First-principles data

PET-OMat-S (machine-learned potential) predicts that MnNi₅ [Cmmm, no. 65] has an atomic volume of 11.1 Å3/atom. r2SCAN+rVV10 gives Sr3La2PuTe6 [C2/m] a DOS at E_F of 0.47 per eV per atom.